First-principles data

With DFT-r2SCAN, we obtain for FeCo4 (space group P-3m1) a density of states within about 0.2 eV of the Fermi level of 0.599 states/eV per atom, a spin polarisation near the Fermi level of -58.17 % and a largest spin moment on one atom of 2.844 μB.

Calculations on WRu2Ni3Al4 (space group P4mm) with MVS yield a density of states within about 0.2 eV of the Fermi level of 0.610 states/eV per atom.

Calculations on TaNb4CrC3 (space group Cm) with mBEEF yield a density of states within about 0.2 eV of the Fermi level of 0.461 states/eV per atom.

With DFT-r2SCAN, we obtain for CaYPt2 (space group P4/mmm) (uniaxially strained by -1.5% along [001]) a density of states within about 0.2 eV of the Fermi level of 0.403 states/eV per atom, a mean Fermi velocity of 7.456 10⁵ m/s, an energy relative to the unstrained cell of 1.206 meV/atom and a uniaxial stress, positive in tension of -1.381 GPa.

With GAM, we obtain for Ge5SiC4 (space group Cm) a density of states within about 0.2 eV of the Fermi level of 0.216 states/eV per atom.

Calculations on Mn2Fe2HfZrSi4 (space group C222) with DFT-PBEsol yield a density of states within about 0.2 eV of the Fermi level of 0.612 states/eV per atom, a spin polarisation near the Fermi level of -33.77 % and a largest spin moment on one atom of 1.927 μB.

With DFT-HSE06, we obtain for RhCu2 (space group P-62m) a density of states within about 0.2 eV of the Fermi level of 0.427 states/eV per atom, a spin polarisation near the Fermi level of -41.80 % and a largest spin moment on one atom of 0.815 μB.

Calculations on Mo3Co3Pt2 (space group Pmm2) with DFT-PBEsol yield a density of states within about 0.2 eV of the Fermi level of 1.006 states/eV per atom, a spin polarisation near the Fermi level of -32.58 % and a largest spin moment on one atom of 1.690 μB.